First-principles data

1. CaScZrIr2 (I-4m2, tetragonal): r2SCAN Sc quadrupolar coupling magnitude 11.9 MHz, maximum scandium nuclear quadrupole resonance (NQR) frequency 2.54 MHz, electric field gradient V_zz at Zr 5.02 ×10²¹ V/m², quadrupole asymmetry parameter for zirconium 0.00, Zr quadrupolar coupling magnitude 21.3 MHz, maximum zirconium nuclear quadrupole resonance (NQR) frequency 6.40 MHz
2. RbNaZrBr6 (P-31c, trigonal): r2SCAN+rVV10 Na quadrupolar coupling magnitude 0.352 MHz, maximum sodium nuclear quadrupole resonance (NQR) frequency 0.176 MHz, electric field gradient V_zz at Zr -0.86 ×10²¹ V/m², quadrupole asymmetry parameter for zirconium 0.00, Zr quadrupolar coupling magnitude 3.68 MHz, maximum zirconium nuclear quadrupole resonance (NQR) frequency 1.10 MHz
3. BaMnSe3 (P21/m, monoclinic): r2SCAN+rVV10 Mn quadrupolar coupling magnitude 8.42 MHz, maximum manganese nuclear quadrupole resonance (NQR) frequency 2.51 MHz
4. C6H12ClNO2 (P21): r2SCAN+rVV10 Cl quadrupolar coupling magnitude 4.71 MHz, maximum chlorine nuclear quadrupole resonance (NQR) frequency 2.51 MHz
5. TiTa2S6 (C2/m, monoclinic): r2SCAN+rVV10 Ta quadrupolar coupling magnitude 1109 MHz, maximum tantalum nuclear quadrupole resonance (NQR) frequency 238 MHz
6. Ta3Sb2S6 (P63/mcm, hexagonal): r2SCAN Sb quadrupolar coupling magnitude 407 MHz, maximum antimony nuclear quadrupole resonance (NQR) frequency 122 MHz
7. C8H8ClN3S (P-1): r2SCAN+rVV10 Cl quadrupolar coupling magnitude 68.0 MHz, maximum chlorine nuclear quadrupole resonance (NQR) frequency 34.1 MHz
8. MgMnRh2C (P4/mmm, tetragonal): r2SCAN Mn quadrupolar coupling magnitude 97.0 MHz, maximum manganese nuclear quadrupole resonance (NQR) frequency 29.1 MHz, electric field gradient V_zz at Rh 4.42 ×10²¹ V/m², quadrupole asymmetry parameter for rhodium 0.36, electric field gradient V_zz at C -1.20 ×10²¹ V/m², quadrupole asymmetry parameter for carbon 0.00
9. Ba2Mn2PuN6 (R-3m): r2SCAN Mn quadrupolar coupling magnitude 51.8 MHz, maximum manganese nuclear quadrupole resonance (NQR) frequency 15.5 MHz, electric field gradient V_zz at N 3.20 ×10²¹ V/m², quadrupole asymmetry parameter for nitrogen 0.44, N quadrupolar coupling magnitude 1.58 MHz, maximum nitrogen nuclear quadrupole resonance (NQR) frequency 1.36 MHz
10. RbNiAsF6 (P3, trigonal): r2SCAN+U Ni quadrupolar coupling magnitude 3.75 MHz, maximum nickel nuclear quadrupole resonance (NQR) frequency 1.88 MHz, electric field gradient V_zz at As -9.99 ×10²¹ V/m², quadrupole asymmetry parameter for arsenic 0.00, As quadrupolar coupling magnitude 75.1 MHz, maximum arsenic nuclear quadrupole resonance (NQR) frequency 37.5 MHz
11. Na2MgHfO4 (P2/m, monoclinic): r2SCAN Hf quadrupolar coupling magnitude 1781 MHz, maximum hafnium nuclear quadrupole resonance (NQR) frequency 343 MHz
12. NiPtZn2 (Pmmn, orthorhombic): r2SCAN Zn quadrupolar coupling magnitude 2.40 MHz, maximum zinc nuclear quadrupole resonance (NQR) frequency 0.720 MHz
13. ScZr2Sn2 (P4/mbm, tetragonal): r2SCAN Zr quadrupolar coupling magnitude 10.6 MHz, maximum zirconium nuclear quadrupole resonance (NQR) frequency 3.12 MHz, electric field gradient V_zz at Sn 8.86 ×10²¹ V/m², quadrupole asymmetry parameter for tin 0.15
14. CsAuTiSe3 (C2/m, monoclinic): r2SCAN+rVV10 Ti quadrupolar coupling magnitude 14.9 MHz, maximum titanium nuclear quadrupole resonance (NQR) frequency 3.18 MHz
15. CsBiN (C2/m, monoclinic): r2SCAN+rVV10 Bi quadrupolar coupling magnitude 873 MHz, maximum bismuth nuclear quadrupole resonance (NQR) frequency 145 MHz, electric field gradient V_zz at N -9.11 ×10²¹ V/m², quadrupole asymmetry parameter for nitrogen 0.01, N quadrupolar coupling magnitude 4.50 MHz, maximum nitrogen nuclear quadrupole resonance (NQR) frequency 3.38 MHz
16. ScCu3Ga2 (P63/mmc, hexagonal): r2SCAN Ga quadrupolar coupling magnitude 21.7 MHz, maximum gallium nuclear quadrupole resonance (NQR) frequency 10.9 MHz
17. KMn2Cr3Te8 (C2/m, monoclinic): r2SCAN+rVV10 Mn quadrupolar coupling magnitude 11.0 MHz, maximum manganese nuclear quadrupole resonance (NQR) frequency 3.23 MHz
18. Th2Ga2Te (R-3m, rhombohedral): r2SCAN+rVV10 Ga quadrupolar coupling magnitude 14.4 MHz, maximum gallium nuclear quadrupole resonance (NQR) frequency 7.22 MHz, electric field gradient V_zz at Te 1.99 ×10²¹ V/m², quadrupole asymmetry parameter for tellurium 0.00
19. HfZrO4 (P21/c): r2SCAN Zr quadrupolar coupling magnitude 31.3 MHz, maximum zirconium nuclear quadrupole resonance (NQR) frequency 8.78 MHz
20. Pd2Cu2Au (C2/m): r2SCAN Cu quadrupolar coupling magnitude 4.19 MHz, maximum copper nuclear quadrupole resonance (NQR) frequency 2.19 MHz
21. Zr2InAl2 (P4/mbm): r2SCAN In quadrupolar coupling magnitude 5.13 MHz, maximum indium nuclear quadrupole resonance (NQR) frequency 0.854 MHz, electric field gradient V_zz at Al 1.69 ×10²¹ V/m², quadrupole asymmetry parameter for aluminum 0.96, Al quadrupolar coupling magnitude 5.98 MHz, maximum aluminum nuclear quadrupole resonance (NQR) frequency 1.59 MHz
22. ZnPtTaO6 (P42nm, tetragonal): r2SCAN Ta quadrupolar coupling magnitude 831 MHz, maximum tantalum nuclear quadrupole resonance (NQR) frequency 175 MHz
23. HfMnGe (P-62m, hexagonal): r2SCAN Mn quadrupolar coupling magnitude 7.05 MHz, maximum manganese nuclear quadrupole resonance (NQR) frequency 1.93 MHz
24. Hg2OCl (C2/c, monoclinic): r2SCAN Cl quadrupolar coupling magnitude 16.1 MHz, maximum chlorine nuclear quadrupole resonance (NQR) frequency 8.88 MHz
25. Sr2MnPt7P3 (I-4m2, tetragonal): r2SCAN Mn quadrupolar coupling magnitude 0.466 MHz, maximum manganese nuclear quadrupole resonance (NQR) frequency 0.140 MHz
26. Ti2Pd2Au3 (C2/m, monoclinic): r2SCAN Pd quadrupolar coupling magnitude 31.4 MHz, maximum palladium nuclear quadrupole resonance (NQR) frequency 9.20 MHz
27. CaCuAgSi2 (I-4m2, tetragonal): r2SCAN Cu quadrupolar coupling magnitude 2.56 MHz, maximum copper nuclear quadrupole resonance (NQR) frequency 1.28 MHz, electric field gradient V_zz at Ag -1.20 ×10²¹ V/m², quadrupole asymmetry parameter for silver 0.00, electric field gradient V_zz at Si 0.25 ×10²¹ V/m², quadrupole asymmetry parameter for silicon 0.59
28. Rb2VSe5 (C2, monoclinic): r2SCAN+rVV10 V quadrupolar coupling magnitude 6.28 MHz, maximum vanadium nuclear quadrupole resonance (NQR) frequency 1.34 MHz
29. Ba2SrWO6 (R-3): r2SCAN Sr quadrupolar coupling magnitude 25.5 MHz, maximum strontium nuclear quadrupole resonance (NQR) frequency 4.25 MHz, electric field gradient V_zz at W 1.01 ×10²¹ V/m², quadrupole asymmetry parameter for tungsten 0.00, electric field gradient V_zz at O -0.73 ×10²¹ V/m², quadrupole asymmetry parameter for oxygen 0.82
30. TiCr2B4 (Immm, orthorhombic): r2SCAN Cr quadrupolar coupling magnitude 8.20 MHz, maximum chromium nuclear quadrupole resonance (NQR) frequency 4.24 MHz
31. NaMnZr2F11 (C2/m, monoclinic): r2SCAN+U Mn quadrupolar coupling magnitude 6.90 MHz, maximum manganese nuclear quadrupole resonance (NQR) frequency 1.87 MHz, electric field gradient V_zz at Zr 7.19 ×10²¹ V/m², quadrupole asymmetry parameter for zirconium 0.71, Zr quadrupolar coupling magnitude 30.6 MHz, maximum zirconium nuclear quadrupole resonance (NQR) frequency 8.49 MHz
32. Mn2CrSe4 (P-1, triclinic): r2SCAN Cr quadrupolar coupling magnitude 3.50 MHz, maximum chromium nuclear quadrupole resonance (NQR) frequency 1.95 MHz